DFT results

We ran DFT (LDA) on CsPbBrCl2 (space group P4/mmm, #123) and found that its volume of the unit cell (5 atoms) is 176.8 Å³ and its volume per atom is 35.35 Å³.

When sodium trihydrogen selenite (space group P21/c, #14) is calculated with rev-vdW-DF2, the unit cell volume is 282.7 Å³ and the number of atoms in the cell is 24.

When KBaSrYTi4O12 (space group P2/c) is calculated with DFT-HSE06, the cell volume (Z = 2) is 639.2 Å³.

We ran DFT-r2SCAN on ThNiGe (space group P63/mmc, #194) and found that its volume of the conventional unit cell is 120.1 Å³, its number of formula units Z is 2 and its volume per atom is 20.02 Å³.

We ran MACE-MPA-0 (machine-learned potential) on Sc5AlN6 (space group P2/m) and found that its unit cell volume is 132.3 Å³ and its number of formula units Z is 1.

When Hf2Ti3C5 (space group R-3m, #166) is calculated with PET-MAD-S 1.6 (machine-learned potential), the unit cell volume (hexagonal axes, 30 atoms) is 334.6 Å³ and the volume per atom is 11.15 Å³.

We ran rVV10 on C6F8O4 (space group P-1, #2) and found that its cell volume (18 atoms) is 213.5 Å³.

We ran DFT-PBEsol on MgCo4O5 (space group I-4, #82) and found that its unit-cell volume is 218.8 Å³ and its number of atoms in the cell is 20.